## Pb3SeTe2 (C2/c, #15)
r²SCAN results
unit cell volume (Z = 4): 793.1 Å³

## Na2PtSe2 (C2/m, #12)
r2SCAN+rVV10 results
unit cell volume: 225.8 Å³
number of formula units Z: 2

## ZrSe2O6 (P-3m1, #164)
HSE06+D3 results
remark: doubtful: it relaxed to a cell whose proportions differ from the given one's by over 8%
unit cell volume: 154.1 Å³
number of atoms in the cell: 9
volume per atom: 17.12 Å³

## MoReB4 (P-6m2, #187)
r²SCAN results
unit cell volume (6 atoms): 55.62 Å³
volume per atom: 9.270 Å³